| Compound | Space group | Method | Effective hole mass parallel to the ab plane [mₑ] | Hole effective mass along the c axis [mₑ] |
|---|---|---|---|---|
| rhombohedral Na4PmTm3Te8 | R-3m, no. 166 | r2SCAN+rVV10 | 0.36 | 2.5 |